Simulation summary

Q: What does r2SCAN shifted to the HSE06 gap give for YRhF₆ in R3̄?
A: The RI (long-wavelength limit) is 1.57, the high-frequency dielectric constant ε_∞ is 2.46, the real part of the complex refractive index at 589 nm is 1.58, the long-wavelength birefringence is 0.018, the birefringence value (Δn) at λ = 589 nm is 0.020 and the Abbe number (ν_d) is 56.

Q: What does r2SCAN+U shifted to the HSE06 gap give for Mn₂GaCr₃O₈ in R3̄m?
A: The RI (long-wavelength limit) is 2.06, the high-frequency dielectric constant ε_∞ is 4.26, the real part of the complex refractive index at 589 nm is 2.12, the long-wavelength birefringence is 0.012, the birefringence value (Δn) at λ = 589 nm is 0.013 and the Abbe number (ν_d) is 28.

Task: estimate the r2SCAN shifted to the HSE06 gap result for BaAu₂F₁₂ in P4̄3m.
Answer: RI (long-wavelength limit) 1.64, high-frequency dielectric constant ε_∞ 2.68, real part of the complex refractive index at 589 nm 1.67, Abbe number (ν_d) 25, absorption threshold for vertical transitions at α = 1 μm⁻¹ 3.65 eV and calculated optical absorption onset relative to E_g 0.07 eV

Task: estimate the r2SCAN+rVV10 shifted to the HSE06 gap result for Ca₃LaBi₃ in P2₁3.
Answer: RI (long-wavelength limit) 3.66, high-frequency dielectric constant ε_∞ 13.4, real part of the complex refractive index at 589 nm 4.18, absorption threshold for vertical transitions at α = 1 μm⁻¹ 1.13 eV, calculated optical absorption onset relative to E_g 0.07 eV and absorption threshold for vertical transitions at α = 10 μm⁻¹ 1.57 eV